Calculated properties

Sr₂Pt₄Sb₃As [P-4m2]
functional: r²SCAN
magnitude of the As quadrupole coupling constant: 68.6 MHz
frequency of the uppermost As NQR line: 34.3 MHz

NiGe/β-Ga₂O₃(001) contact
functional: r2SCAN with HSE06 band edges
remark: this method failed its lab check
Schottky barrier Φn: 0.50 eV
Schottky barrier Φp: 3.68 eV

ZnTa₂(P₂O₇)₃ [P2₁/c]
functional: r²SCAN
effective mass of electrons along the crystallographic b axis: 4.0 m₀
effective electron mass at 10° to the ab-plane normal: 10 m₀
electron effective mass at 10° from the a axis: 45 m₀

HgIn₃Ge₃SbO₁₄ [R-3m], missing O atom
functional: a hydrogen-like model (on r2SCAN's band mass)
remark: a hydrogen-like estimate
EC − ED (HSE06): 0.00 eV
depth of the deepest anion vacancy level from the nearest band edge (HSE06): 0.02 eV

CaSn [Cmcm]
functional: r²SCAN
remark: without LO-TO splitting
highest phonon wavenumber at q = 0 (without LO–TO splitting): 181 1/cm

Sr₂Pd₃SnAs₄ [P-4m2]
functional: r²SCAN
DOS at the Fermi level (SOC included): 0.35 per eV per atom

TbIG (TbIG)
functional: rev-vdW-DF2
c33: 251 GPa
c44: 68.1 GPa
c66: 68.1 GPa

Al7As3Bi4 [R3m]
functional: BEEF-vdW
remark: doubtful: it includes the strain energy of another functional's geometry
formation energy per atom: -0.1 eV/atom

MnPd₄In [Cmcm]
functional: r²SCAN
formation energy per atom: -0.5 eV/atom

Rb₂KBP₂ [C2/c]
functional: r2SCAN+rVV10 shifted to the HSE06 gap
n∞: 2.14
high-frequency dielectric constant ε∞: 4.57
refractive index at 589 nm: 2.37
Δn (long-wavelength limit): 0.592
birefringence Δn at 589 nm: 0.933
direct absorption edge (α = 1 μm⁻¹): 2.69 eV

PaBrCl4 [Pnnm]
functional: r2SCAN+rVV10
mean net atomic charge of Pa from Bader analysis: 2.60 e
mean net atomic charge of Br from Bader analysis: -0.56 e
mean net atomic charge of Cl from Bader analysis: -0.51 e

Hf₀.₆P₀.₄O₂.₂–GaN interface
functional: dielectric-dependent PBE0
remark: a learned potential made the glass
calculated band gap of the dielectric: 7.571 eV

Nb₁₄WFe [Cmmm], 57Fe Mössbauer spectrum
functional: r²SCAN
isomer shift at Fe nuclei relative to bcc Fe: -0.03 mm/s
QS(Fe): 0.07 mm/s
Fe spin moment within the atomic sphere: 2.31 Bohr magnetons

NaBa2Fe2N3 [C2/c]
functional: r²SCAN
average Bader volume of Na: 9.4 Å3
average Bader volume of Ba: 27.1 Å3
average Bader volume of Fe: 15.7 Å3
average Bader volume of N: 16.6 Å3

BaCaSc₄O₈ [F-43m]
functional: GGA-PBEsol
formation energy per atom: -3.4 eV/atom

Fe₂B(001) [I4/mcm]/Sb₂Te₃(0001) [R-3m] interface
functional: r2SCAN+rVV10
remark: this method failed a lab check: work of separation
work per unit area to separate the interface into two free surfaces: 1.75 J/m2